| crystal | symmetry | functional | remark | result |
|---|---|---|---|---|
| CrRh$_2$ | I4/mmm | r²SCAN | - | elastic constant C13 190.1 GPa; elastic constant C33 435.9 GPa; elastic constant C44 164.8 GPa; Poisson's ratio (Hill average) 0.280; longitudinal speed of sound in a polycrystal 6.497 km/s; transverse speed of sound in a polycrystal 3.594 km/s |
| Na$_3$H$_2$At | I4/mmm | GGA-PBEsol | - | elastic constant C13 6.76 GPa; elastic constant C33 35.20 GPa; elastic constant C44 8.19 GPa |
| TiNi$_2$Ga | P4/mmm | HSE | - | elastic constant C13 119.7 GPa; elastic constant C33 233.8 GPa; elastic constant C44 65.38 GPa; Poisson's ratio (Hill average) 0.329; longitudinal speed of sound in a polycrystal 5.680 km/s; transverse speed of sound in a polycrystal 2.865 km/s |
| ScMn$_2$Al$_4$ | I4/mmm | r²SCAN | - | elastic constant C13 17.55 GPa; elastic constant C33 248.7 GPa; elastic constant C44 63.89 GPa; largest spin moment on one atom 2.989 μB; Poisson's ratio (Hill average) 0.177; longitudinal speed of sound in a polycrystal 6.883 km/s |
| Fe$_2$CoPt$_7$Ni$_4$ | P4mm | r²SCAN | - | elastic constant C13 179.2 GPa; elastic constant C33 308.6 GPa; elastic constant C44 122.4 GPa; largest spin moment on one atom 3.278 μB; Poisson's ratio (Hill average) 0.311 |
| Ca$_3$STe$_2$ | P$\bar{3}$m1 | GGA-PBEsol | - | elastic constant C13 31.26 GPa; elastic constant C33 75.94 GPa; elastic constant C44 37.33 GPa; Poisson's ratio (Hill average) 0.237; longitudinal speed of sound in a polycrystal 4.595 km/s; transverse speed of sound in a polycrystal 2.696 km/s |
| MnNiSb$_2$ | P$\bar{3}$m1 | HSE | not the ground state | elastic constant C13 51.36 GPa; elastic constant C33 99.32 GPa; elastic constant C44 43.68 GPa; largest spin moment on one atom 4.419 μB; Poisson's ratio (Hill average) 0.298; longitudinal speed of sound in a polycrystal 4.133 km/s |